{"compound": "amorphous Hf66Ta21Si13 oxide", "method": "r2SCAN+rVV10", "remark": "a learned potential made the glass", "mean Z*_Hf [e]": 4.96, "mean Z*_O [e]": -2.35, "mean Z*_Si [e]": 3.63, "mean Z*_Ta [e]": 5.57}
{"compound": "a-HfO2-La2O3 (molar ratio 70.1:29.9)", "method": "r2SCAN+rVV10", "remark": "a learned potential made the glass", "mean Z*_Hf [e]": 4.83, "mean Z*_La [e]": 4.20, "mean Z*_O [e]": -2.56}
{"compound": "amorphous Hf58Sc23Si14Al5 oxynitride with 50% N", "method": "r2SCAN+rVV10", "remark": "a learned potential made the glass", "mean Z*_Al [e]": 3.00, "mean Z*_Hf [e]": 4.69, "mean Z*_N [e]": -3.11, "mean Z*_O [e]": -2.58, "mean Z*_Sc [e]": 3.78, "mean Z*_Si [e]": 3.39}
{"compound": "a-B0.51N0.41H0.08 (mass density 2.849 g cm⁻³)", "method": "r2SCAN+rVV10", "remark": "a learned potential made the glass", "mean Z*_B [e]": 1.73, "mean Z*_H [e]": -0.02, "mean Z*_N [e]": -2.13}